Computed values

## monoclinic RbLiSn2 (C2/c)
r2SCAN+rVV10 results
shear modulus of elasticity: 7 GPa
Young's modulus E: 18 GPa